Calculated properties

Task: estimate the r²SCAN result for RhPt₂Zn₃ (P4/mmm).
Answer: energy of formation -0.58 eV per atom

Task: estimate the r²SCAN result for Ag₅Si₂S₇ (Cc).
Answer: elastic constant (C46) 2.6 GPa

Q: What does r2SCAN+rVV10 give for LiCuUTe₃ (P2₁/m)?
A: The states at the Fermi level is 0.23 per eV per atom.

Task: estimate the r2SCAN+rVV10 with HSE06 band edges result for I41/a CaWO4(001) on Ia-3 In2O3(100).
Answer: valence offset (film less substrate) -0.729 eV and conduction offset (film less substrate) 2.25 eV

Task: estimate the r2SCAN, from the optical spectrum result for Bi2IrO6 (P42/mnm).
Answer: plasma energy of the free electrons 1.54 eV

Task: estimate the r²SCAN result for Ti3S (P6322).
Answer: volume 17.0 Å³ per atom

Task: estimate the r²SCAN result for cubic Ba₂BiSbO₆ (remark: has imaginary modes; without LO-TO splitting).
Answer: top optical phonon 708 cm⁻¹

Q: What does HSE give for ScAg2Zn (Fm-3m)?
A: The bulk modulus is 89 GPa.